Simulation summary

- cubic Y₃ZnN(100) surface (Pm3̄m): the study of adsorption in HSE06 (starting from r2SCAN's structures) hybrid-DFT (HSE06) adsorption energy for *H -0.87 eV
- CuAg5 (P4/mmm), (001) surface: the study of adsorption in HSE06 (starting from r2SCAN's structures) (remark: on one of two sides that nearly tie) hybrid-DFT (HSE06) adsorption energy for *H 0.23 eV, adsorption energy E_ads of CO calculated with the HSE06 hybrid functional -0.07 eV, HSE06 adsorption energy difference E_ads(H) − E_ads(CO) 0.30 eV